Task: estimate the r²SCANh result for Al$_2$SiSe in I-42d.
Answer: formation energy -0.4 eV/atom

Q: What does r²SCAN give for La5Pt2Sb in I4/mcm?
A: The plasma frequency is 2.17 eV, the rms Fermi velocity is 2.59 ×10⁵ m/s, the resistivity times mean free path is 29.9 ×10⁻¹⁶ Ω m², the lowest plasma frequency is 1.65 eV, the highest plasma frequency is 2.39 eV and the resistivity times mean free path along best axis is 25.7 ×10⁻¹⁶ Ω m².

Task: estimate the r²SCAN result for Ta$_2$C (tantalum hemicarbide) in Pbcn.
Answer: plasma frequency 2.80 eV, rms Fermi velocity 3.90 ×10⁵ m/s, resistivity times mean free path 26.0 ×10⁻¹⁶ Ω m², lowest plasma frequency 2.43 eV, highest plasma frequency 3.07 eV and resistivity times mean free path along best axis 23.5 ×10⁻¹⁶ Ω m²

Q: What does r²SCAN give for VNiAl$_2$ in P4/mmm?
A: The states at the Fermi level is 0.49 per eV per atom.

Q: What does r²SCAN give for CaV$_2$Ir$_2$ in I4/mmm (remark: metallic, and in good metals electrons carry most of the heat)?
A: The bulk over shear modulus is 2.63, the longitudinal sound speed is 4.80 km/s, the transverse sound speed is 2.41 km/s, the mean sound speed is 2.70 km/s, the Debye temperature is 306 K and the minimum lattice thermal conductivity is 0.77 W/(m K).

Q: What does HSE06+BSE give for KAlC$_2$O$_6$ in R-3?
A: The binding energy of the lowest direct exciton is 3.193 eV, the energy of the lowest bright exciton is 5.964 eV and the refractive index at 589 nm with excitons is 1.672.

Q: What does r²SCAN+rVV10 give for CsPaP$_2$ in R-3m?
A: The formation energy is -1.0 eV/atom.

Q: What does r²SCAN+U and HSE06 give for pseudobrookite-type cobalt dititanate?
A: The strongest infrared line is 390 cm-1, the strongest infrared line's intensity is 2781 km/mol, the total infrared intensity is 11407 km/mol and the highest polar longitudinal frequency is 878 cm-1.

Task: estimate the r²SCAN result for the (100) surface of Rb$_2$GeB$_4$O$_9$ in P2$_1$ (O (out of BO) termination above B, O, O, BO, O, 2 O, BO, B (out of BO) and Rb$_3$Ge$_2$O$_2$).
Answer: outer atoms move out from slab middle (O) -1.19 Å

Q: What does HSE06+D3(BJ) give for 1T-zirconium ditelluride in P-3m1 (+4.5% uniaxial strain along [1-100], other dimensions held)?
A: The lowest optical phonon at the zone centre (negative if imaginary) is 106.8 cm⁻¹.

Task: estimate the r²SCAN result for Ti$_3$Cr$_2$Si$_3$ in P6$_3$/mcm.
Answer: colour CIELAB (L*) 79, colour CIELAB (a*) 1, colour CIELAB (b*) 1 and colour CIELAB (C*) 1

Task: estimate the r²SCAN result for Rh$_4$AuAl$_5$ in P4/mmm.
Answer: calculated band gap 0.0 eV

Q: What does r²SCAN+rVV10 give for Cs$_6$NbP$_4$ in P6$_3$mc?
A: The formation energy is -0.6 eV/atom.

Q: What does HSE06+BSE give for LuSbO$_4$ in P2$_1$/c?
A: The refractive index at 589 nm with excitons is 2.020.

Task: estimate the r²SCAN with HSE06 band edges result for a $\mathrm{Cl_{O}}$ center in Fr$_3$Lu(PO$_4$)$_2$ in P-3m1 (site 2d at 1/3 2/3 0.87).
Answer: emission width at 300 K (hole capture at charge 0) 0.96 eV

Task: estimate the LDA result for a neutral $\mathrm{P_{i}}$ center in Ta$_2$BP in P6$_3$/mmc (32-atom cell, from the pure elements) (remark: doubtful: it includes the strain energy of another functional's geometry).
Answer: formation energy 2.5 eV